DFT results

| crystal | space group | theory | result | experimental value |
|---|---|---|---|---|
| InAlSnF₆ | #8 | r2SCAN+rVV10 | electron mass (at 8° from the normal to the ab plane) 0.85 m_e; electron mass (at 8° from a) 1.5 m_e; electron mass (along b) 1.6 m_e | - |
| CsFeUN₃ | #11 | DFT (r2SCAN) | electron mass (along b) 7.2 m_e; electron mass (at 15° from the normal to the ab plane) 16 m_e; electron mass (at 15° from a) 38 m_e | - |
| C18H10Cl4N2 | P-1 | r2SCAN+rVV10 | electron mass (along a) 1.1 m_e; electron mass (along c) 26 m_e | - |
| Ag₅Fe₂F₁₂ | #12 | r2SCAN+U | electron mass (along a) 4.0 m_e; electron mass (along b) 6.7 m_e | - |
| Li₅(PO₄)F₂ | #38 | DFT (r2SCAN) | electron mass (along c) 0.64 m_e; electron mass (along b) 0.75 m_e; electron mass (along a) 0.76 m_e | - |
| KPb₂CeSe₄ | #10 | r2SCAN+rVV10 | electron mass (along b) 3.7 m_e; electron mass (at 20° from c) 25 m_e; electron mass (at 20° from the normal to the bc plane) 27 m_e | - |
| KTlIn₂Te₄ | #97 | r2SCAN+rVV10 | electron mass (in the ab plane) 0.48 m_e; electron mass (along c) 0.17 m_e | - |
| BaYCuSe3 | Cmcm | r2SCAN+rVV10 | electron mass (along a) 0.34 m_e; electron mass (along b) 0.83 m_e; electron mass (along c) 0.92 m_e | - |
| C₁₃H₁₃CuKN₂O₃S | #2 | r2SCAN+rVV10 | electron mass (at 10° from the normal to the ac plane) 26 m_e | - |
| TlIn₂TiI₆ | #1 | r2SCAN+U+rVV10 | electron mass (at 24° from the normal to the ac plane) 1.6 m_e; electron mass (at 6° from [10−1]) 3.8 m_e; electron mass (at 7° from [111]) 16 m_e | - |
| KNaAgF₆ | #5 | DFT (r2SCAN) | electron mass (at 6° from [101]) 18 m_e | - |
| Ti3Pd4As4 | I-42m | DFT (r2SCAN) | electron mass (in the ab plane) 1.1 m_e; electron mass (along c) 0.86 m_e | - |
| C₁₀H₁₇N₃PbS₂ | #2 | r2SCAN+rVV10 | electron mass (at 7° from [1−1−1]) 0.49 m_e; electron mass (at 20° from [11−1]) 1.6 m_e; electron mass (at 7° from [1−11]) 1.9 m_e | - |
| C₇H₁₇Br₂MnNO₄ | #4 | r2SCAN+rVV10 | electron mass (at 2° from the normal to the ab plane) 6.7 m_e | - |
| chalcopyrite CuGaTe₂ | - | r2SCAN+rVV10 | electron mass (in the ab plane) 0.096 m_e; electron mass (along c) 0.098 m_e | - |
| MnTaO5 | Pnma | r2SCAN+U | electron mass (along a) 0.92 m_e; electron mass (along c) 11 m_e; electron mass (along b) 12 m_e | - |
| TiPN₃ | #2 | DFT (r2SCAN) | electron mass (at 20° from b) 0.45 m_e; electron mass (at 21° from a) 0.61 m_e; electron mass (at 4° from the normal to the ab plane) 8.2 m_e | - |
| KAg2YCl6 | R3 | r2SCAN+rVV10 | electron mass (in the ab plane) 0.46 m_e; electron mass (along c) 0.45 m_e | - |
| AgBiCoF₆ | #163 | r2SCAN+U | electron mass (in the ab plane) 1.2 m_e; electron mass (along c) 1.7 m_e | - |
| K₅AgP₂ | #194 | r2SCAN+rVV10 | electron mass (in the ab plane) 0.34 m_e; electron mass (along c) 0.21 m_e | - |
| C₁₂H₁₂F₆N₂O₄Si | #14 | r2SCAN+rVV10 | electron mass (at 11° from the normal to the bc plane) 3.1 m_e; electron mass (along b) 4.9 m_e; electron mass (at 11° from c) 7.2 m_e | - |
| LiWP₂O₇ | #4 | r2SCAN+U | electron mass (at 4° from [101]) 0.50 m_e; electron mass (along b) 0.52 m_e; electron mass (at 17° from [10−1]) 0.54 m_e | - |
| ZnO | #62 | DFT (r2SCAN) | electron mass (along b) 0.20 m_e; electron mass (along a) 0.20 m_e; electron mass (along c) 0.25 m_e | ZnO (P63mc): electron mass 0.28 m_e (single crystal, in the basal plane, bare mass, magnetic field parallel to c, cyclotron resonance); ZnO (wurtzite, P63mc): electron mass 0.28 m_e (along c, 300 K) |
| CsAmNb₂O₇ | #26 | DFT (r2SCAN) | electron mass (along b) 4.7 m_e; electron mass (along c) 5.0 m_e | - |
| CsCaMnBr₅ | #15 | r2SCAN+U+rVV10 | electron mass (at 3° from the normal to the ab plane) 1.9 m_e; electron mass (along b) 2.2 m_e; electron mass (at 3° from a) 2.2 m_e | - |
| MnGa₂MoO₈ | #65 | r2SCAN+U | electron mass (along c) 0.51 m_e; electron mass (along a) 0.74 m_e; electron mass (along b) 2.5 m_e | - |
| Ba(NO₃)Cl | #62 | DFT (r2SCAN) | electron mass (along b) 2.1 m_e; electron mass (along a) 3.6 m_e; electron mass (along c) 6.6 m_e | - |
| Sr3CaBi2O9 | P-1 | DFT (r2SCAN) | electron mass (at 2° from a) 0.57 m_e; electron mass (along b) 0.96 m_e; electron mass (at 2° from the normal to the ab plane) 1.2 m_e | - |
| Tl2ScPuSe4 | P2/m | r2SCAN+rVV10 | electron mass (along b) 9.0 m_e | - |
| CuScSnTe3 | Pnma | r2SCAN+rVV10 | electron mass (along c) 0.48 m_e; electron mass (along b) 0.49 m_e; electron mass (along a) 0.58 m_e | - |
| MnGa₂O₄ | #12 | r2SCAN+U | electron mass (along c) 0.29 m_e; electron mass (along b) 0.30 m_e; electron mass (normal to the bc plane) 0.34 m_e | - |
| MnGa₂I₈ | #12 | r2SCAN+U+rVV10 | electron mass (along a) 0.39 m_e; electron mass (along b) 0.54 m_e; electron mass (along c) 2.2 m_e | - |